DFT results

1. monoclinic InAlTe$_{3}$ (space group Cc), V$_{\mathrm{Al}}$ center: r²SCAN+rVV10 with HSE06 band edges number of singly occupied orbitals in the +1 charge state 0.00, number of singly occupied orbitals in the 0 charge state 1, number of singly occupied orbitals in the -1 charge state 0.00, number of singly occupied orbitals in the -2 charge state 1, number of singly occupied orbitals in the -3 charge state 0.00
2. cubic NaLi$_{2}$Bi (space group Fm$\bar{3}$m): r²SCAN+rVV10 magnetic moment 0.00 μB per atom
3. orthorhombic Li$_{4}$GeO$_{4}$ (space group Cmcm), conduction-band electrons: HSE06 with spin–orbit coupling Seebeck coefficient at 600 K and a carrier concentration of 1e+18 cm⁻³ -512 uV/K, Seebeck coefficient at 600 K and a carrier concentration of 1e+19 cm⁻³ -316 uV/K, Seebeck coefficient at 600 K and a carrier concentration of 1e+20 cm⁻³ -138 uV/K
4. trigonal NaAgIrF$_{6}$ (space group P$\bar{3}$1c): r²SCAN shifted to the HSE06 gap long-wavelength index of refraction 1.78, electronic dielectric constant 3.17, refractive index at 589 nm 1.89, static electronic birefringence 0.186, birefringence (λ = 589 nm) 0.203, direct optical absorption onset E$_{onset}$ at 1 μm⁻¹ 1.81 eV
5. tetragonal PrFe$_{2}$Si$_{2}$ (space group I4/mmm): r2SCAN absorption cross section per particle volume (C$_{abs}$/V) for a small sphere immersed in water, 400 to 700 nm 16 μm²/μm³, absorption cross section per particle volume (C$_{abs}$/V) for a small sphere immersed in water, 700 to 1350 nm 7.2 μm²/μm³
6. Hf2GaAl3 (space group R-3m): r2SCAN rigidity modulus 103 GPa, modulus of elasticity 243 GPa, lateral contraction ratio ν 0.18, volumetric mass density 8.32 g/cm³, bulk modulus 128 GPa, A^U 0.02
7. BaAu3Bi (space group C2/m): r²SCAN+rVV10 ρ × λ (worst axis) 87.7 ×10⁻¹⁶ Ω m²
8. triclinic C$_{10}$H$_{2}$F$_{4}$O$_{2}$S (space group P$\bar{1}$): HSEsol (remark: doubtful) directional harmonic mean hole mass ⟨1/m$_{h}$*⟩⁻¹ 6.417 mₑ
9. MoCo2 (space group Immm): r2SCAN cell length a 2.595 Å, b-axis lattice constant 3.660 Å, lattice constant c 7.764 Å, volumetric mass density 9.629 g/cm³, nearest-neighbor distance averaged over all atoms 2.539 Å, minimum first-shell coordination distance d$_{min}$ of Co 2.539 Å
10. orthorhombic Hf$_{5}$Al (space group Cmmm): PET-MAD-S 1.6 (machine-learned potential) bulk modulus B$_{0}$ 93 GPa
11. trigonal MgRhBi$_{2}$ (space group P$\bar{3}$m1): r2SCAN elastic modulus c$_{11}$ 98.0 GPa, elastic modulus c$_{12}$ 64.3 GPa, elastic modulus c$_{13}$ 50.4 GPa, elastic modulus c$_{33}$ 94.7 GPa, elastic modulus c$_{44}$ 40.7 GPa, elastic modulus c$_{14}$ -7.5 GPa
12. Cu4Al3 (space group R-3): r2SCAN rigidity modulus 50 GPa, modulus of elasticity 135 GPa
13. rhombohedral Ag$_{2}$In$_{2}$SnSb (space group R3m): LDA near-Fermi-level density of states (DOS, window half-width ≈ 0.2 eV) 0.362 states/eV per atom
14. tetragonal EuCr$_{2}$As$_{2}$ (space group I4/mmm): r2SCAN band center ε_4s − E$_{F}$ of occupied As states -11.40 eV, 4p-projected electron count per As site in the occupied bands 3.8, band center ε_4p − E$_{F}$ of occupied As states -3.45 eV
15. orthorhombic RuSi (space group Immm): r2SCAN average atomic basin volume of ruthenium from Bader analysis 15.9 Å³, average atomic basin volume of silicon from Bader analysis 10.7 Å³
16. monoclinic SrSO$_{3}$ (space group P2$_{1}$/m): r2SCAN average atomic basin volume of strontium from Bader analysis 16.6 Å³, average atomic basin volume of sulfur from Bader analysis 10.1 Å³, average atomic basin volume of oxygen from Bader analysis 14.7 Å³
17. monoclinic BaC$_{2}$ (space group C2/c): r2SCAN highest phonon frequency ω$_{max}$ 1898 1/cm, average phonon frequency 348 1/cm, Θ$_{D}$ from the first moment of the phonon DOS 668 K, width of the largest phonon bandgap 1575 1/cm, zero-point vibrational energy (ZPVE) 64.8 meV per atom, c$_{V}$(298 K) 0.390 J/(g K)
18. LiOsAs2O6 (space group R3): SevenNet-0 (machine-learned potential) (remark: without LO-TO splitting) highest-frequency Γ mode without LO–TO splitting 674 1/cm
19. Mg4Pd3In8 (space group P-4m2): r2SCAN ρ × λ (worst axis) 16.5 ×10⁻¹⁶ Ω m²
20. K4Pa3NpN8 (space group R-3m): r2SCAN crystal binding energy relative to isolated atoms 5.39 eV atom⁻¹, volumetric mass density 7.02 g/cm³, E$_{form}$ (SOC) -1.345 eV atom⁻¹
21. interfacial B occupying Ga or In lattice sites in the In$_{0.25}$Ga$_{0.75}$As/GaAs(001) heterostructure, 0.78 × 10¹⁴ atoms per square centimeter: r2SCAN dopant energy at the interface relative to that in bulk GaAs -0.07 eV, dopant energy at the interface relative to that in bulk In$_{0.25}$Ga$_{0.75}$As 0.12 eV, shift of the VBO and CBO (In$_{0.25}$Ga$_{0.75}$As − GaAs) 0.00 eV
22. LaCu4Si3 (space group P4/mmm): r2SCAN V$_{zz}$(La) 4.09 ×10²¹ V/m², asymmetry parameter η of the La EFG tensor 0.00, La quadrupolar coupling magnitude 20.4 MHz, frequency of the uppermost La NQR line 4.36 MHz, V$_{zz}$(Cu) 1.97 ×10²¹ V/m², asymmetry parameter η of the Cu EFG tensor 0.72
23. Bi4In9Ga3S24 (space group Pm): HSE06 calculated E$_{gap}$ with SO coupling 2.31 eV
24. C6H5K2NaO7 (space group P-1), N on O's site, site 2i at 0.41 0.09 0.2: r²SCAN+rVV10 with HSE06 band edges (0/+) charge transition level above the VBM 2.35 eV, (0/+) charge transition level below the CBM 3.89 eV, (−/0) charge transition level above the VBM 3.62 eV, (−/0) charge transition level below the CBM 2.62 eV